According to isotropic Eliashberg theory in r2SCAN, In5 Mg7 [Cmmm, #65] (spin-orbit: if heavy) has an isotropic Eliashberg Tc (r2SCAN, SOC-corrected where applicable) of 0.3 K. According to HSE06, K4 O1 S2 Zn1 [P2₁/c, #14] has a computed VBM–CBM gap of 3.16 eV. According to MACE-MPA-0 (machine-learned potential), Al4 As1 B1 P4 [I-4, #82] has a volume of 19.2 Å3/atom. At the r2SCAN+rVV10 shifted to the HSE06 gap level, Ag1 Hg1 I4 Li1 [I-4, #82] shows a static index of refraction (electronic only) of 2.16, an optical permittivity ε_opt of 4.65, a refractive index at 589 nm of 2.31, an optical anisotropy Δn in the long-wavelength limit of 0.009, a birefringence Δn at 589 nm of 0.017 and a direct absorption edge (α = 1 μm⁻¹) of 2.66 eV. According to r²SCAN, In1 Mg1 Pd1 Sc1 [F-43m, #216] has a Mg–Pd nearest-neighbor distance of 2.92 Å, a Sc–In nearest-neighbor distance of 2.92 Å and a Sc–Pd nearest-neighbor distance of 2.92 Å. According to r²SCAN, Ti6WRu5 [Immm] has a D(EF) with spin-orbit interaction of 0.48 per eV per atom and a cohesive energy with SOC of 6.17 eV per atom. According to r²SCAN, Au2 Ba1 Ga5 [C2/m, #12] has an E_f of -0.40 eV per atom. According to r²SCAN, Gd1 Li1 O12 P4 [C2/c, #15] has a volume of 12.5 Å3/atom. According to LDA, KCdP [P-6m2] has a hole conductivity effective mass (directional harmonic mean) of 0.197 m_e. According to HSE06, Hf3 Ir2 Mo1 [Cmmm, #65] has a lowest Γ-point phonon frequency excluding acoustic modes (imaginary reported as negative) of 93.30 cm⁻¹. At the r²SCAN level, Cs4 Se4 V1 [P-42₁c, #114] shows a density of 4.01 g/cm³, an energy relative to the most stable decomposition products of 41 meV per atom and a cohesive energy of 3.21 eV per atom. According to r2SCAN+rVV10, Cl6 Cs1 Na2 Y1 [R3, #146] has a volume of 28.6 Å3/atom.